Q: What does r²SCAN give for WTeO6 (R-3, #148) (300 K)?
A: The cubic anharmonic force as a percentage of the harmonic force at classical thermal displacements is 13, the 4ph percentage of the scattering rate of heat-carrying modes is 3 and the coherences' conductivity κ_C as a percentage of total lattice thermal conductivity is 1.

Q: What does r2SCAN + SOC give for C4H5CdN2O4P (P2_1/c, #14)?
A: The SOC-induced valence-band spin splitting is 0.00 meV, the k-linear spin-splitting coefficient of the valence band is 0.00 eV Å, the conduction band spin-splitting energy is 0.00 meV and the spin-splitting coefficient α_CB is 0.00 eV Å.